Computed values

PET-MAD-S 1.6 (machine-learned potential) predicts that TiSiC2 [P-4m2, no. 115] has a unit-cell volume of 46.72 Å³ and a number of atoms in the cell of 4.

MACE-MPA-0 (machine-learned potential) predicts that Mg5SSe4 [Immm] has a unit cell volume of 404.0 Å³ and a number of formula units Z of 2.

DFT-HSE06 predicts that Cu2MoO4 [P4/nbm, no. 125] has a cell volume V of 268.2 Å³, a number of atoms in the cell of 14 and a volume per atom of 19.16 Å³.

DFT-PBEsol predicts that Ir3Fe [Cmcm, no. 63] has a conventional cell volume (16 atoms) of 213.7 Å³.

PET-OMat-S (machine-learned potential) gives GdAgGe [P63/mmc, no. 194] a volume of the conventional unit cell of 132.5 Å³, a number of atoms in the cell of 6 and a volume per atom of 22.08 Å³.

PET-OMat-S (machine-learned potential) gives Li2SrTe2 [P-3m1, no. 164] a unit cell volume (5 atoms) of 145.3 Å³.

DFT-r2SCAN gives ZrMn4Ga4Al4 [I4/mmm, no. 139] a cell volume V (26 atoms) of 389.5 Å³ and a volume per atom of 14.98 Å³.

EAM (force field) predicts that L12 Pt3Al has a cell volume V of 60.04 Å³ and a number of atoms in the cell of 4.

PET-OMAD-S (machine-learned potential) predicts that TiNbCl6 [Fm-3m, no. 225] has a cell volume of 865.8 Å³, a number of atoms in the cell of 32 and a volume per atom of 27.06 Å³.

DFT-PBEsol gives CaMgCd [P4/nmm, no. 129] a unit-cell volume (6 atoms) of 160.0 Å³.

SCAN gives HfSiC2 [R3m, no. 160] a cell volume V (hexagonal axes, Z = 3) of 156.6 Å³.

rVV10 gives Bi4Si3O12 [I-43d, no. 220] a conventional cell volume (Z = 4) of 1123 Å³.